Calculated properties

With r2SCAN+D3(BJ), we obtain for Sb6Se4Te5 (C2/m) a mean interlayer distance of 10.21 Å.